Sb2NaTe4 (space group P3m1) was studied in HSE06, where its density of states within about 0.2 eV of the Fermi level equals 0.350 states/eV per atom. Within r2SCAN with hybrid band edges, amorphous Ti0.9B0.1O1.95 on top of 4H-SiC (remark: a learned potential made the glass; this method failed a lab check: barrier for electrons) is found to have an electron barrier of -0.328 eV. Within r2SCAN+rVV10, Cs2HfPu2Se6 (space group C2/m, No. 12) is found to have an electrons per atom (filled shells, Se 4p) of 4.7 and a band centre from the valence band top (filled shells, Se 4p) of -2.74 eV. Within B3LYP, Sr15LuCu31PdO32 (space group Pm) is found to have a net moment of 0.00 μB per atom. Within r²SCAN, amorphous Mg–Si–O–N (20.4 at.% Mg, 20.4 at.% Si, 55 at.% O and 4.1 at.% N) (remark: a learned potential made the glass) is found to have a calculated gap with tail states of 3.846 eV. Within r²SCAN, ScNb2O6 (space group P21/c) is found to have a mean Bader charge (Sc) of 2.13 e, a mean Bader charge (Nb) of 2.73 e and a mean Bader charge (O) of -1.26 e. Within r²SCAN, the 193Ir Mössbauer spectrum of Fe4IrTa (space group F-43m, No. 216) is found to have an isomer shift against Ir metal (Ir) of 0.29 mm/s and a quadrupole splitting (Ir) of 0.00 mm/s. C16H11IO (space group P1, No. 1) was studied in LDA, where its calculated band gap equals 1.98 eV. Within r2SCAN+rVV10, MoSeTe3W (space group P-6m2, No. 187) is found to have an electrons per atom (filled shells, W 5d) of 5.2, a band centre from the valence band top (filled shells, W 5d) of -2.45 eV, an electrons per atom (filled shells, Mo 4d) of 5.3, a band centre from the valence band top (filled shells, Mo 4d) of -2.80 eV, an electrons per atom (filled shells, Te 5s) of 1.8 and a band centre from the valence band top (filled shells, Te 5s) of -11.40 eV. Bi2Sr (space group P21/m, No. 11) was studied in r2SCAN+rVV10, where its calculated band gap equals 0.00 eV. A H–Mg defect pair (H_i–Mg_Ga) in wurtzite gallium nitride (space group P63mc, No. 186) was studied in r²SCAN, where its binding energy (positive if they attract) (Mg_Ga(-1) + H_i(+1) → Mg_Ga–H_i(0)) equals 1.02 eV. K3Cu2PdF9 (space group P4/mmm) was studied in r²SCAN, where its net moment equals 0.00 μB per atom. Within r²SCAN, Au2Ba5Sn (space group I4/mcm, No. 140) is found to have a field gradient Vzz (Sn) of -1.27 ×10²¹ V/m² and a field gradient's asymmetry (Sn) of 0.00. Sr3MgPt3 (space group Cmcm) was studied in r²SCAN, where its calculated band gap equals 0.00 eV. Within rVV10, S2Se4Zr3 (space group C2/m, No. 12) is found to have a hole mass (harmonic mean over directions) of 0.399 m_e, a shear modulus (Hill average) of 22.75 GPa, a Young's modulus (Hill average) of 56.30 GPa and a Poisson's ratio (Hill average) of 0.237. Ca4Li3NbSi4(110) surface (space group P-43m, No. 215) was studied in r²SCAN, where its surface energy equals 0.89 J/m². Within r²SCAN, AlPdPt2Zn2Zr3 (space group Amm2, No. 38) is found to have a permittivity at 633 nm (ε1) of 2.9 and a permittivity at 633 nm (ε2) of 29. C2GeTa3 (space group P63/mmc, No. 194) was studied in r²SCAN, where its field gradient Vzz (Ge) equals -14.8 ×10²¹ V/m², its field gradient's asymmetry (Ge) equals 0.00, its quadrupole coupling size (Ge) equals 70.0 MHz, its highest NQR line (Ge) equals 11.7 MHz and its field gradient Vzz (C) equals -0.01 ×10²¹ V/m². NaAgBeSiS4 (space group I-4) was studied in r²SCAN, where its energy above competing phases equals 38 meV/atom and its cohesive energy equals 3.93 eV/atom. ordered Pd2Te0.5S0.5 (space group P-3m1, No. 164) (2 + 2 superlattice) was studied in PBEsol, where its elastic Debye temperature equals 201.6 K. Within r2SCAN+rVV10, Au3Bi2Cs2K (space group R-3m, No. 166) is found to have an electron density of states mass of 0.60 m_e, an effective density of conduction states at 300 K of 1.2e+19 per cm³, a distance to the next conduction band of 0.48 eV, a hole mass of 0.63 m_e, a hole density of states mass of 2.6 m_e and an effective density of valence states at 300 K of 1.1e+20 per cm³. Ca2Ni3P4Ru (space group P-4m2, No. 115) was studied in r²SCAN, where its electrons per atom (filled shells, Ni 3d) equals 8.9, its band centre from the Fermi level (filled shells, Ni 3d) equals -2.65 eV, its electrons per atom (filled shells, Ru 4d) equals 7.5, its band centre from the Fermi level (filled shells, Ru 4d) equals -3.07 eV, its electrons per atom (filled shells, P 3p) equals 3.9 and its band centre from the Fermi level (filled shells, P 3p) equals -4.62 eV. Within r2SCAN+U, BaCoSiO4 (space group P63) is found to have an elastic constant (C11) of 124 GPa, an elastic constant (C12) of 69.5 GPa, an elastic constant (C13) of 47.7 GPa, an elastic constant (C33) of 115 GPa and an elastic constant (C44) of 38.7 GPa. Within HSE06, lead formate (C2H2O4Pb) (space group P212121, No. 19) is found to have a calculated band gap of 5.21 eV.